First-principles data

YThSbP (R3m, no. 160) / PBEsol, quasi-harmonic to first order, at constant pressure / PBEsol specific heat at constant pressure at room temperature: 96.8 J/(mol K)
Cu₃Ge₄As₇ (C2, no. 5) / PBEsol, quasi-harmonic to first order, at constant pressure, with the electrons' part, if any / PBEsol specific heat at constant pressure at room temperature: 332 J/(mol K)
Ga₅Si₁₁As₄ (P-4m2, no. 115) / PBEsol, quasi-harmonic to first order, at constant pressure, with the electrons' part, if any / PBEsol specific heat at constant pressure at room temperature: 436 J/(mol K)
La3HfBi5 (P63/mcm) / PBEsol, quasi-harmonic to first order, at constant pressure, with the electrons' part, if any / PBEsol specific heat at constant pressure at room temperature: 227.7 J/(mol K)
Y₂ScTc (Pnma, no. 62) / PBEsol, quasi-harmonic to first order, at constant pressure, with the electrons' part, if any / PBEsol specific heat at constant pressure at room temperature: 99.2 J/(mol K)
PrB₂C₂ (P4/mbm, no. 127) / PBEsol, quasi-harmonic to first order, at constant pressure / PBEsol specific heat at constant pressure at room temperature: 73.0 J/(mol K)
Mg2Pd5CdPb2 (I4/m) / PBEsol, quasi-harmonic to first order, at constant pressure, with the electrons' part, if any / PBEsol specific heat at constant pressure at room temperature: 255 J/(mol K)
Ti2ReB2 (P4/mbm) / PBEsol, quasi-harmonic to first order, at constant pressure / PBEsol specific heat at constant pressure at room temperature: 95.5 J/(mol K)